DFT results

compound; symmetry; method; net magnetic moment [μB per atom]
CaNi2O3(O2); Pmmn; r²SCAN+U; 0.00
NaCa15Y31GeO64; Cm; r²SCAN; 0.00
LaCo6Sn6; P6/mmm; r²SCAN; 0.00
MoFe3; Pmmn; PBEsol; 0.23
BaPoO3; Pnma; r²SCAN; 0.00
K2LaCeO4; P2/m; r²SCAN+U; 0.00
Ti3NiGa2; P4/mmm; r²SCAN; 0.00
SrAg2FeF8; P2/m; r²SCAN+U; 0.00
hexagonal Ni3In; -; N12; 0.08
Cs4NpF10; I4/m; r²SCAN; 0.00
CdSnSb2; P-4m2; r²SCAN+rVV10; 0.00
YMnGa; Pnma; r²SCAN; 0.00